First-principles data

Q: What does r2SCAN + SOC give for n-type conduction in NbTaCu6S8 [P-4m2]?
A: The thermopower at 900 K for a doping level of 1e+18 cm⁻³ is -735 μV/K, the thermopower at 900 K for a doping level of 1e+19 cm⁻³ is -537 μV/K, the thermopower at 900 K for a doping level of 1e+20 cm⁻³ is -340 μV/K and the thermopower at 900 K for a doping level of 1e+21 cm⁻³ is -147 μV/K.

Task: estimate the HSE result for CrScLi4O6 [C2].
Answer: largest unsigned sphere-projected magnetic moment among chromium sites 0.90 Bohr magnetons

Task: estimate the r²SCAN result for the (100) face of Ni4La2P3 [I-4m2] (5.9 Å slab).
Answer: electron work function 3.67 eV

Q: What does HSE give for C12H16Br4CuN2 [P-1]?
A: The computed band-gap energy is 2.27 eV.

Task: estimate the r²SCAN result for Sn8Mg8La5 [C2/m].
Answer: modulus of rigidity (G) 35.1 GPa, Young's modulus E 85.9 GPa, Poisson's ratio 0.22, D_calc 5.13 g/cm3, B 51.8 GPa and universal elastic anisotropy index 0.29

Task: estimate the r2SCAN+rVV10 result for RePOCl8 [Pnma].
Answer: net spin moment 0.18 μB/atom

Task: estimate the r²SCAN result for RhMnCs2H6 [P-3m1].
Answer: (ρλ)_max (worst transport axis) 284 ×10⁻¹⁶ Ω m² and spin polarization of the current 87 %

Q: What does r2SCAN+U shifted to the HSE06 gap give for VBaTlF6 [P3m1]?
A: The photon energy at which the direct absorption coefficient reaches 1 μm⁻¹ is 5.50 eV, the computed absorption edge offset above E_g is 1.88 eV, the photon energy at which the direct absorption coefficient reaches 10 μm⁻¹ is 7.37 eV, the α at 589 nm (direct transitions only) is 0.00 per μm and the maximum theoretical PV efficiency for a 0.5-micrometer-thick absorber (direct absorption only) is 0.1 %.